First-principles data

We ran r²SCAN on orthorhombic silver rhodium fluoride (Ag<sub>3</sub>RhF<sub>8</sub>) (space group C222) (remark: has imaginary modes; without LO-TO splitting) and found that its highest Γ-point phonon frequency is 555 cm-1.

We ran PBEsol+U on orthorhombic yttrium ruthenium oxide (YRuO<sub>3</sub>) (space group Pnma) (remark: without LO-TO splitting) and found that its highest Γ-point phonon frequency is 659 cm-1.

When trigonal sodium calcium lanthanum bromide (NaCaLaBr<sub>6</sub>) (space group P3) is calculated with MACE-MPA-0 (machine-learned potential) (remark: without LO-TO splitting), the highest Γ-point phonon frequency is 142 cm-1.

When Sr2TeSe (space group R-3m) is calculated with r2SCAN+rVV10 (remark: without LO-TO splitting), the highest Γ-point phonon frequency is 160 cm-1.

When trigonal barium silver scandium fluoride (BaAgScF<sub>6</sub>) (space group P-31c) is calculated with r²SCAN (remark: has imaginary modes; without LO-TO splitting), the highest Γ-point phonon frequency is 524 cm-1.

When tetragonal magnesium thallium cadmium fluoride (MgTl<sub>2</sub>CdF<sub>6</sub>) (space group P4/mmm) is calculated with PBEsol (remark: without LO-TO splitting), the highest Γ-point phonon frequency is 512 cm-1.

We ran MACE-MPA-0 (machine-learned potential) on tetragonal barium nickel germanide (BaNiGe<sub>3</sub>) (space group I4mm) (remark: without LO-TO splitting) and found that its highest Γ-point phonon frequency is 194 cm-1.

We ran PET-OMAD-S (machine-learned potential) on VMoN (space group P4/nmm) (remark: without LO-TO splitting) and found that its highest Γ-point phonon frequency is 632 cm-1.

When monoclinic aluminum gallium telluride (AlGaTe<sub>3</sub>) (space group P2<sub>1</sub>/m) is calculated with LDA (remark: without LO-TO splitting), the highest Γ-point phonon frequency is 298 cm-1.

We ran PBEsol on tetragonal Ag<sub>2</sub>InBS<sub>4</sub> (space group I-4) (+1% biaxial strain in the (001) plane) (remark: without LO-TO splitting) and found that its highest Γ-point phonon frequency is 604 cm-1.

When tetragonal Ca-Mg-Ga compound CaMgGa<sub>3</sub> (space group I-4m2) (on the lattice of CaZnGa3) is calculated with HSE06 (remark: without LO-TO splitting), the highest Γ-point phonon frequency is 286 cm-1.

We ran MACE-MPA-0 (machine-learned potential) on tetragonal Nb-Ni compound Nb<sub>7</sub>Ni (space group I4/mmm) (remark: without LO-TO splitting) and found that its highest Γ-point phonon frequency is 200 cm-1.